Simulation summary

According to r²SCAN, Tl2PaSbO6 (Fm-3m) has a cell volume V (Z = 4) of 592.8 Å³ and a volume per atom of 14.82 Å³. According to r²SCAN, IrPt3Al2 (Pmma) has a cell volume V of 345.1 Å³, a number of atoms in the cell of 24 and a volume per atom of 14.38 Å³. At the MACE-MPA-0 (machine-learned potential) level, FePt (Imm2) shows a cell volume V of 225.9 Å³ and a number of atoms in the cell of 16. According to PBEsol, Zn2SnSiSbP3 (P1) has a cell volume V of 178.5 Å³ and a number of formula units Z of 1. At the PBE level, ordered GeS1.5Se0.5 (R-3m) shows a cell volume V (hexagonal axes, 36 atoms) of 768.1 Å³ and a volume per atom of 21.34 Å³. According to HSE06, TiSi3O8 (P-4) has a cell volume V (12 atoms) of 209.4 Å³ and a volume per atom of 17.45 Å³. According to r²SCAN, Th2Mn3Co (P63/mmc) has a cell volume V of 226.4 Å³ and a number of atoms in the cell of 12. According to SevenNet-0 (machine-learned potential), Ta4ZnC2S (P-6m2) has a cell volume V (8 atoms) of 114.3 Å³ and a volume per atom of 14.29 Å³. According to r²SCAN, cubic perovskite SrFeO3 (Pm-3m) has a cell volume V of 56.18 Å³ and a number of atoms in the cell of 5. At the r²SCAN+rVV10 level, AuSbP2F12 (P21/c) shows a cell volume V (32 atoms) of 486.4 Å³. At the r²SCAN level, Au4SnSb3 (Imm2) shows a cell volume V (16 atoms) of 377.8 Å³. According to r²SCAN, K2Na2BeP2 (R-3m) has a cell volume V (hexagonal axes, 21 atoms) of 584.9 Å³. According to AM05, Pb6Sn2Se3Te5 (Amm2) has a cell volume V of 1018 Å³ and a number of formula units Z of 2. At the r²SCAN level, Li2MgI4 (Cmmm) shows a cell volume V (Z = 2) of 431.1 Å³. According to PBEsol, Sc5Ag4Sn (P4/mmm) has a cell volume V (Z = 1) of 198.8 Å³. At the r²SCAN level, Gd2LuPt2 (R-3) shows a cell volume V (hexagonal axes) of 1087 Å³ and a number of atoms in the cell of 45. At the PET-OMAD-S+D3(BJ) (machine-learned potential) level, NaMgAs (F-43m) shows a cell volume V (12 atoms) of 260.9 Å³. At the PBEsol level, MnFe2Co (P3m1) shows a cell volume V of 39.66 Å³, a number of atoms in the cell of 4 and a volume per atom of 9.914 Å³. At the r²SCAN+rVV10 level, Li3Cd28VSe32 (R3m) shows a cell volume V (hexagonal axes, 192 atoms) of 5347 Å³ and a volume per atom of 27.85 Å³. At the PBE level, ordered Sn0.5Si0.5O2 (I41/a) shows a cell volume V of 243.3 Å³ and a number of atoms in the cell of 24. At the r²SCAN level, Cr5S4 (I4/m) (remark: not the ground state; doubtful) shows a cell volume V of 319.1 Å³ and a number of formula units Z of 2. At the PBEsol level, KTaN2 (Fd-3m) shows a cell volume V of 689.1 Å³ and a number of formula units Z of 8. According to r²SCAN, Tb13Mg45Si (R3m) has a cell volume V (hexagonal axes, Z = 3) of 4390 Å³. According to SG4, In3GaAs3Bi (R3m) has a cell volume V (hexagonal axes) of 694.3 Å³, a number of atoms in the cell of 24 and a volume per atom of 28.93 Å³. At the revTPSS level, InGaSb2 (P3m1) shows a cell volume V of 127.3 Å³ and a number of formula units Z of 1. At the PET-OMat-S (machine-learned potential) level, HfZrMoRh (F-43m) shows a cell volume V of 285.1 Å³ and a number of formula units Z of 4. At the r²SCAN+rVV10 level, K3MnCrO8 (R3m) shows a cell volume V (hexagonal axes, Z = 3) of 587.3 Å³. At the PBE level, Pb4SnSe3Te2 (R3m) shows a cell volume V (hexagonal axes) of 950.7 Å³ and a number of atoms in the cell of 30. At the MACE-MPA-0 (machine-learned potential) level, Co6PtNi (P-6m2) shows a cell volume V (Z = 1) of 92.83 Å³. At the r²SCANh level, LiCuGa2Se4 (I-4) shows a cell volume V (16 atoms) of 357.4 Å³ and a volume per atom of 22.34 Å³. According to r²SCAN, ZrTa4B10 (Cmmm) has a cell volume V of 279.6 Å³, a number of formula units Z of 2 and a volume per atom of 9.320 Å³. At the PBE level, α-MgH2 (P42/mnm) shows a cell volume V (Z = 2) of 61.13 Å³.